First-principles data

LiLa2TaO6 (P21/c) was studied in PET-OMAD-S+D3(BJ) (machine-learned potential), where its unit cell volume (Z = 2) equals 254.6 Å³.
Within r2SCAN+rVV10, Zn$_2$MgO$_3$ (Cmc2$_1$) is found to have a unit cell volume of 281.0 Å³ and a number of formula units Z of 4.
Within PBEsol, AuNi$_5$ (P4/mmm) is found to have a unit cell volume of 69.52 Å³ and a number of formula units Z of 1.
Within r2SCAN+rVV10, Zn$_2$Ni$_2$CoP$_2$S$_2$ (R$\bar{3}$m) is found to have a unit cell volume (hexagonal axes) of 406.4 Å³ and a number of formula units Z of 3.
Within rSCAN, PbRaSe2 (R-3m) is found to have a unit cell volume (hexagonal axes, Z = 3) of 414.7 Å³.
Within r2SCAN+rVV10, CuK$_4$F$_5$ (R$\bar{3}$m) is found to have a unit cell volume (hexagonal axes) of 564.6 Å³, a number of atoms in the cell of 30 and a volume per atom of 18.82 Å³.
Cd4SeTe3 (Pmm2) was studied in Stillinger-Weber (force field), where its unit cell volume equals 258.5 Å³ and its number of formula units Z equals 1.
Within PBEsol, ZnBaO$_2$ (Pnma) is found to have a unit cell volume (16 atoms) of 254.7 Å³.
NiCuWTi (F$\bar{4}$3m) was studied in PBE, where its unit cell volume equals 222.3 Å³ and its number of formula units Z equals 4.
ZnCd$_3$Se$_4$ (Cm) was studied in LDA, where its unit cell volume equals 416.2 Å³, its number of atoms in the cell equals 16 and its volume per atom equals 26.01 Å³.
TiHfS$_4$ (Pc) was studied in PBE, where its unit cell volume equals 231.5 Å³ and its number of formula units Z equals 2.
Within PBEsol, GaAl$_4$As$_4$Bi (I$\bar{4}$m2) is found to have a unit cell volume of 489.6 Å³, a number of atoms in the cell of 20 and a volume per atom of 24.48 Å³.
Al$_3$MnCa$_2$ (P6$_3$/mmc) was studied in r2SCAN, where its unit cell volume equals 252.4 Å³ and its number of formula units Z equals 2.
double perovskite NbInBa$_2$O$_6$ was studied in r2SCAN, where its unit cell volume (40 atoms) equals 573.2 Å³.
Si$_2$B$_{11}$As (Cm) was studied in r2SCAN+rVV10, where its unit cell volume (Z = 2) equals 275.2 Å³.
In$_2$TmLu (Fm$\bar{3}$m) was studied in PBE, where its unit cell volume (Z = 4) equals 421.2 Å³ and its volume per atom equals 26.33 Å³.
InScN$_2$ (Pmmn) was studied in PBEsol, where its unit cell volume equals 94.62 Å³ and its number of formula units Z equals 2.
orthorhombic perovskite CoYO$_3$ was studied in r2SCAN+U, where its unit cell volume (20 atoms) equals 205.0 Å³ and its volume per atom equals 10.25 Å³.
SrSbAs (Cmcm) was studied in r2SCAN+rVV10, where its unit cell volume (12 atoms) equals 341.2 Å³.
Li2ZnSnTe4 (I-42m) was studied in BEEF-vdW, where its unit cell volume (16 atoms) equals 516.4 Å³.
Zr$_8$O (P$\bar{3}$m1) was studied in r2SCAN, where its unit cell volume (Z = 1) equals 190.6 Å³ and its volume per atom equals 21.18 Å³.
Within r2SCAN+rVV10, Ag$_3$SiTe$_4$ (I$\bar{4}$2m) is found to have a unit cell volume of 479.2 Å³, a number of atoms in the cell of 16 and a volume per atom of 29.95 Å³.
Cu4Ni (I4/m) was studied in HSE12s, where its unit cell volume (10 atoms) equals 116.9 Å³ and its volume per atom equals 11.69 Å³.
Within PBEsol, BiNa$_5$O$_5$ (C2/m) is found to have a unit cell volume of 305.5 Å³ and a number of formula units Z of 2.
SrCa3Mg2Se6 (C2) was studied in r2SCAN, where its unit cell volume (24 atoms) equals 602.3 Å³.
Al$_4$InSbAs$_4$ (R3m) was studied in r2SCAN, where its unit cell volume (hexagonal axes) equals 756.6 Å³, its number of atoms in the cell equals 30 and its volume per atom equals 25.22 Å³.
Pt3TmB (P4mm) was studied in PBE, where its unit cell volume equals 79.20 Å³ and its number of formula units Z equals 1.
Within SevenNet-l3i5 (machine-learned potential), Nb2SnO6 (C2/m) is found to have a unit cell volume (18 atoms) of 268.5 Å³.
Within rVV10, ScClI2 (C2/m) is found to have a unit cell volume (16 atoms) of 566.4 Å³.
BeV$_6$Nb$_2$B$_4$ (I4/mcm) was studied in r2SCAN, where its unit cell volume equals 578.2 Å³ and its number of atoms in the cell equals 52.
B2 MoW was studied in PET-OMAD-S (machine-learned potential), where its unit cell volume equals 31.00 Å³ and its number of formula units Z equals 1.
Within rev-vdW-DF2, GeWSe$_4$ (P2/m) is found to have a unit cell volume of 134.8 Å³ and a number of atoms in the cell of 6.